Within r2SCAN, PbSeS (Ima2) is found to have a unit cell volume of 306.7 Å³, a number of atoms in the cell of 12 and a volume per atom of 25.56 Å³.

Within TM, Sc4SbS4 (I4/m) is found to have a unit cell volume of 376.5 Å³, a number of formula units Z of 2 and a volume per atom of 20.92 Å³.

ordered In0.75Ga0.25As (P3m1) was studied in r2SCAN, where its unit cell volume (8 atoms) equals 216.7 Å³ and its volume per atom equals 27.09 Å³.

SrRu2O6 (P-31m) was studied in optB88-vdW, where its unit cell volume equals 123.1 Å³ and its number of atoms in the cell equals 9.

Within r2SCAN, NbV2C2 (R-3m) is found to have a unit cell volume (hexagonal axes) of 167.0 Å³ and a number of atoms in the cell of 15.

Within HSEsol, Pb7Sn3 (C2/m) is found to have a unit cell volume (Z = 2) of 576.3 Å³.

Na2Ga2TeSe3 (C2) was studied in HSE06, where its unit cell volume equals 455.4 Å³ and its number of atoms in the cell equals 16.

YScIn2N4 (P2_1/m) was studied in r2SCAN, where its unit cell volume (Z = 2) equals 205.1 Å³.

Within r2SCAN+D3(BJ), AlSb (I-4m2) is found to have a unit cell volume (Z = 2) of 91.02 Å³.

Within r2SCAN, PbDy2O2 (I4/mmm) is found to have a unit cell volume (10 atoms) of 204.7 Å³.

Within PBEsol, ZrGa2-type TiAl2 is found to have a unit cell volume (12 atoms) of 187.2 Å³.

Cr6Ni16Ge7 (I-42m) was studied in PBE, where its unit cell volume (Z = 2) equals 726.2 Å³ and its volume per atom equals 12.52 Å³.